First-principles data

r²SCAN+D4 gives Au$_5$Bi$_2$Sb$_4$ (space group C2/c, #15) a total magnetic moment per formula unit of 0.00 μB.
r²SCAN gives Na2Si6O13 (space group C2/c) a total magnetic moment per formula unit of 0.00 μB.
r²SCAN predicts that Ti$_3$AlC (space group Pm$\bar{3}$m, #221) has a total magnetic moment per formula unit of 0.00 μB.
r²SCAN+rVV10 predicts that K$_4$LiBi$_{11}$Fe$_{12}$O$_{38}$ (space group F$\bar{4}$3m, #216) has a total magnetic moment per formula unit of 0.00 μB.
r²SCAN gives Sc$_4$AgAlSi$_4$ (space group P4/m, #83) a total magnetic moment per formula unit of 0.00 μB.
r²SCAN predicts that TaWFe$_6$ (space group R$\bar{3}$m, #166) has a total magnetic moment per formula unit of 13.63 μB.
GGA-PBEsol gives Mo$_2$GaC MAX phase a total magnetic moment per formula unit of 0.00 μB.
GGA-PBEsol predicts that tetragonal dimanganese antimonide (space group P4/nmm, #129) has a total magnetic moment per formula unit of 0.00 μB.
HSE06+D3 predicts that germanium diselenide (space group P4$_2$/nmc, #137) has a total magnetic moment per formula unit of 0.00 μB.
r²SCAN gives HfZr$_2$Si$_3$O$_{12}$ (space group I4$_1$/amd, #141) a total magnetic moment per formula unit of 0.00 μB.
r²SCAN predicts that Sc$_4$AsSe$_3$ (space group I4/mmm, #139) has a total magnetic moment per formula unit of 0.00 μB.
HSE predicts that Ga$_4$Ge$_3$O$_{12}$ (space group Pnma, #62) has a total magnetic moment per formula unit of 0.00 μB.
r²SCAN predicts that Na$_5$(CN)(CN$_2$)$_2$ (space group I4mm, #107) has a total magnetic moment per formula unit of 0.00 μB.
AM05 predicts that Rb$_2$ReF$_6$ (space group P$\bar{3}$m1, #164) (remark: other calculations of this phase find no net moment) has a total magnetic moment per formula unit of 3.00 μB.
r²SCAN gives LiTaMoO$_6$ (space group P$\bar{4}$2$_1$m, #113) a total magnetic moment per formula unit of 0.00 μB.
GGA-PBEsol predicts that Zr$_3$Re$_3$Si$_2$B (space group P$\bar{6}$2m, #189) has a total magnetic moment per formula unit of 0.00 μB.